DFT results

r2SCAN+D3(BJ) run on Cd4SSeTe2 (Pm) finished: cell volume (8 atoms) = 243.9 Å³
r2SCAN+rVV10, at 300 K with vibrations run on TlSe-type TlInSe2 finished: unit cell volume (16 atoms) = 456.6 Å³, volume per atom = 28.54 Å³